{"compound": "orthorhombic HfNi2CuBe2", "space_group": "Cmmm", "method": "r2SCAN meta-GGA", "cell volume (Z = 2) [Å³]": 137.9}